First-principles data

- C$_6$H$_{15}$NO$_2$ [P-1, triclinic]: r2SCAN+rVV10 elastic tensor component C$_{24}$ 0.5 GPa, elastic tensor component C$_{25}$ 0.0 GPa, elastic tensor component C$_{26}$ -0.6 GPa, elastic tensor component C$_{34}$ 3.5 GPa, elastic tensor component C$_{35}$ -1.4 GPa, elastic tensor component C$_{36}$ -1.2 GPa
- Ca$_2$CuAg [P2$_1$/m, monoclinic]: r²SCAN elastic tensor component C$_{46}$ -0.6 GPa
- Y$_2$InN [P6$_3$/mmc, hexagonal]: r²SCAN elastic tensor component C$_{11}$ 163 GPa, elastic tensor component C$_{12}$ 53.7 GPa, elastic tensor component C$_{13}$ 51.0 GPa, elastic tensor component C$_{33}$ 174 GPa, elastic tensor component C$_{44}$ 54.0 GPa
- Sr4Zn3Ge [Pmm2]: r²SCAN elastic tensor component C$_{44}$ 19.3 GPa, elastic tensor component C$_{55}$ 13.8 GPa, elastic tensor component C$_{66}$ 19.6 GPa
- Mg$_5$Si$_3$ [I4/mcm, tetragonal]: r²SCAN elastic tensor component C$_{11}$ 101 GPa, elastic tensor component C$_{12}$ 61.7 GPa, elastic tensor component C$_{13}$ 31.6 GPa, elastic tensor component C$_{33}$ 77.6 GPa, elastic tensor component C$_{44}$ 15.4 GPa, elastic tensor component C$_{66}$ 51.1 GPa
- NiNTe [P2$_1$/c, monoclinic]: r2SCAN+rVV10 elastic tensor component C$_{11}$ 15.6 GPa, elastic tensor component C$_{12}$ 5.7 GPa, elastic tensor component C$_{13}$ 7.9 GPa, elastic tensor component C$_{22}$ 58.7 GPa, elastic tensor component C$_{23}$ 17.3 GPa, elastic tensor component C$_{33}$ 45.7 GPa
- BaRh$_2$SnGe [I4mm, tetragonal]: r²SCAN elastic tensor component C$_{11}$ 135 GPa, elastic tensor component C$_{12}$ 63.3 GPa, elastic tensor component C$_{13}$ 46.3 GPa, elastic tensor component C$_{33}$ 57.0 GPa, elastic tensor component C$_{44}$ 45.0 GPa, elastic tensor component C$_{66}$ 59.6 GPa
- Sc$_3$Pd$_7$Si$_4$ [C2/m, monoclinic]: r²SCAN elastic tensor component C$_{11}$ 221 GPa, elastic tensor component C$_{12}$ 121 GPa, elastic tensor component C$_{13}$ 113 GPa, elastic tensor component C$_{22}$ 202 GPa, elastic tensor component C$_{23}$ 128 GPa, elastic tensor component C$_{33}$ 232 GPa
- Cu$_2$InTeS$_2$ [Cc, monoclinic]: r²SCAN elastic tensor component C$_{11}$ 107 GPa, elastic tensor component C$_{12}$ 51.9 GPa, elastic tensor component C$_{13}$ 49.1 GPa, elastic tensor component C$_{22}$ 108 GPa, elastic tensor component C$_{23}$ 43.8 GPa, elastic tensor component C$_{33}$ 109 GPa
- Sc$_8$C$_3$O$_4$N [R-3m, rhombohedral]: r²SCAN elastic tensor component C$_{11}$ 377 GPa, elastic tensor component C$_{12}$ 91.0 GPa, elastic tensor component C$_{13}$ 84.2 GPa, elastic tensor component C$_{33}$ 358 GPa, elastic tensor component C$_{44}$ 127 GPa, elastic tensor component C$_{14}$ 12.2 GPa
- Ti$_2$VTe$_4$ [C2/m, monoclinic]: r2SCAN+rVV10 elastic tensor component C$_{11}$ 107 GPa, elastic tensor component C$_{12}$ 33.0 GPa, elastic tensor component C$_{13}$ 21.9 GPa, elastic tensor component C$_{22}$ 104 GPa, elastic tensor component C$_{23}$ 36.3 GPa, elastic tensor component C$_{33}$ 120 GPa
- Zr$_4$Cr$_4$Si$_7$ [I4/mmm, tetragonal]: r²SCAN elastic tensor component C$_{11}$ 283 GPa, elastic tensor component C$_{12}$ 75.1 GPa, elastic tensor component C$_{13}$ 60.9 GPa, elastic tensor component C$_{33}$ 261 GPa, elastic tensor component C$_{44}$ 106 GPa, elastic tensor component C$_{66}$ 101 GPa